Simulation summary

tetragonal SrIrGe2Si (I4mm) by DFT (r2SCAN) => states at Fermi level with spin-orbit coupling 0.33 per eV per atom
tetragonal In12GeBi3 (P4/mmm) by DFT (r2SCAN) => states at Fermi level with spin-orbit coupling 0.50 per eV per atom
anti-Th3P4-type Tb4Bi3 by r2SCAN+rVV10 (remark: 4f levels left out) => states at Fermi level with spin-orbit coupling 0.59 per eV per atom
Cu5AgAu4 (P4/mmm) by DFT (r2SCAN) => states at Fermi level with spin-orbit coupling 0.29 per eV per atom